DFT (r2SCAN) run on Ca2GaGeN (space group P21/m) finished: average electron effective mass = 0.68 mₑ
DFT (r2SCAN) run on Ga₂BiS₄ (space group P4/nnc) finished: average electron effective mass = 3.00 mₑ
DFT (LDA) run on InRbAsH (space group P6₃mc) finished: average electron effective mass = 0.08 mₑ
r²SCAN+U run on VP₄O₁₂ (space group C2/m) finished: average electron effective mass = 43.00 mₑ
r²SCAN+U run on PtNi₂F₈ (space group C2/m) finished: average electron effective mass = 3.40 mₑ
DFT-PBEsol run on Zn₂Cd₂Mg₂TeSe₅ (space group Pm) finished: average electron effective mass = 0.10 mₑ
r²SCAN+D3(BJ) run on C₁₀H₁₄MgN₄O₈ (space group P1̄) (remark: doubtful) finished: average electron effective mass = 3.24 mₑ
DFT-PBEsol run on Al₃InAsSb₃ (space group R3m) finished: average electron effective mass = 0.14 mₑ
r²SCAN+rVV10 run on TlK₂RbBr₆ (space group R3) finished: average electron effective mass = 1.30 mₑ
DFT (r2SCAN) run on SnCaP₄O₁₂ (space group C2/c) finished: average electron effective mass = 2.90 mₑ
DFT-PBEsol run on AgScBaSe₃ (space group Cmcm) finished: average electron effective mass = 0.77 mₑ
DFT (r2SCAN) run on YCs₂F₅ (space group P4/mmm) finished: average electron effective mass = 0.57 mₑ